Calculated properties

1. intermetallic Ag2CuAl2 (I4mm): DFT-HSE06 volume of the conventional unit cell (Z = 2) 157.4 Å³, volume per atom 15.74 Å³